Calculated properties

DFT-PBEsol predicts that Ga$_{2}$Pd$_{2}$RhIrHf$_{2}$ (space group P$\bar{4}$m2, #115) has a conventional cell volume of 125.6 Å³ and a number of atoms in the cell of 8.

DFT-PBEsol gives SnThK$_{2}$SeS$_{3}$ (space group Pm, #6) a conventional cell volume (Z = 1) of 224.6 Å³.

MACE-MPA-0 (machine-learned potential) gives double perovskite CuSr$_{2}$TeO$_{6}$ a conventional cell volume (Z = 2) of 262.5 Å³.

DFT-r2SCAN predicts that Sc$_{5}$Te$_{6}$ (space group C2/m, #12) has a conventional cell volume (22 atoms) of 600.8 Å³.

SevenNet-0 (machine-learned potential) gives Al$_{12}$Ru$_{3}$Fe (space group Amm2, #38) a conventional cell volume (Z = 2) of 530.0 Å³ and a volume per atom of 16.56 Å³.

PET-OMAD-S (machine-learned potential) predicts that KBr2Cl (space group R-3m) has a conventional cell volume (hexagonal axes, 12 atoms) of 534.2 Å³.

DFT-r2SCAN gives LaGaSnGe (space group Pmmm) a conventional cell volume (Z = 1) of 95.20 Å³ and a volume per atom of 23.80 Å³.

DFT-r2SCAN gives Cu$_{2}$Ac$_{2}$O$_{5}$ (space group Pbam, #55) a conventional cell volume (Z = 2) of 238.7 Å³ and a volume per atom of 13.26 Å³.